First-principles data

* tetragonal In4Co (space group I4/mmm): hybrid DFT (HSE06) (remark: without LO-TO splitting) highest zone-center phonon 179 cm-1
* C10H11AuIN3 (space group P-1): r²SCAN+rVV10 shifted to the HSE06 gap onset of direct absorption at 1 per μm 3.30 eV, computed onset above band gap 0.00 eV, onset of direct absorption at 10 per μm 3.32 eV, direct absorption at 589 nm 0.00 per μm, efficiency of an ideal solar cell 0.5 μm thick by direct absorption 2.3 %
* tetragonal CuGaSe2 (space group I-42d): dielectric-dependent hybrid r²SCAN computed band gap with spin-orbit coupling 1.35 eV [measured: band gap 1.68 eV (chalcopyrite)]
* monoclinic Cs2NbCl2F4 (space group C2/m): r²SCAN+rVV10 shifted to the HSE06 gap refractive index at long wavelengths 1.64, electronic permittivity 2.68, refractive index at 589 nm 1.68, birefringence at long wavelengths 0.109, birefringence at 589 nm 0.167, onset of direct absorption at 1 per μm 2.22 eV